Calculated properties

compound & method & remark & result \\
\hline
Cmcm TaB(010) on Immm Ti3B4(001) & r2SCAN+rVV10 & - & interfacial work of separation 7.07 J/m2; shortest interfacial contact distance 2.52 Å; V$_{CPD}$ 0.744 eV \\
cubic GaAs(110) on a tetragonal CuGaSe$_{2}$(110) substrate & r2SCAN+rVV10 & - & interfacial work of separation 1.36 J/m2; shortest interfacial contact distance 2.33 Å; interfacial dipole energy -0.120 eV \\
cubic V$_{3}$Sb(111) on a trigonal La$_{2}$O$_{2}$S(0001) substrate & r2SCAN+rVV10 & this method failed a lab check: work of separation & interfacial work of separation 2.56 J/m2 \\
hexagonal PtSb(10-10) on a tetragonal YSi$_{2}$(001) substrate & r2SCAN+rVV10 & - & interfacial work of separation 1.44 J/m2; shortest interfacial contact distance 2.38 Å; V$_{CPD}$ 0.14 eV \\
cubic MgS(100) on a cubic GaAs(100) substrate & r2SCAN+rVV10 & - & interfacial work of separation 0.417 J/m2; shortest interfacial contact distance 2.46 Å; interfacial dipole energy -1.04 eV \\
rhombohedral GeSb$_{2}$Te$_{4}$(0001) on a trigonal CaCd$_{2}$As$_{2}$(0001) substrate & r2SCAN+rVV10 & - & interfacial work of separation 0.51 J/m2; shortest interfacial contact distance 2.97 Å; interfacial dipole energy 0.41 eV \\
R3m GeTe(11-20) on Fm-3m KBr(100) & r2SCAN+rVV10 & - & interfacial work of separation 0.21 J/m2; shortest interfacial contact distance 3.48 Å \\
hexagonal MoSe$_{2}$(0001) on a hexagonal Li$_{3}$P(10-10) substrate & r2SCAN+rVV10 & - & interfacial work of separation 0.33 J/m2; shortest interfacial contact distance 2.65 Å; interfacial dipole energy 1.21 eV \\
Pm-3m PdCu3(110) on R-3m KDyS2(10-11) & r2SCAN+rVV10 & this method failed a lab check: work of separation & interfacial work of separation 1.06 J/m2 \\
cubic Ir(111) on a hexagonal Ta$_{5}$N$_{6}$(0001) substrate & r2SCAN+rVV10 & - & interfacial work of separation 3.70 J/m2; shortest interfacial contact distance 2.71 Å; V$_{CPD}$ 1.65 eV \\
cubic Ti$_{2}$C(100) on a cubic ScPdSb(100) substrate & r2SCAN+rVV10 & this method failed a lab check: work of separation & interfacial work of separation 2.10 J/m2 \\
Pm-3m SrTiO3(100) on P63/mmc CuScO2(11-20) & r2SCAN+rVV10 & - & interfacial work of separation 1.64 J/m2; shortest interfacial contact distance 1.93 Å; interfacial dipole energy 0.829 eV \\